First-principles data

With DFT (r2SCAN), we obtain for Al3Au3SSe5 in Cm, No. 8 a volume per atom of 22 Å³ per atom.